Task: estimate the r²SCAN result for a random alloy of Ga0.875V0.125N in P63mc.
Answer: average sphere-integrated spin moment magnitude per V atom 1.45 μB

Task: estimate the HSE result for the (010) surface of GeSe2 in Ibam (ending in Se over Ge, from the bulk band edges).
Answer: conduction band minimum below the vacuum level 4.6 eV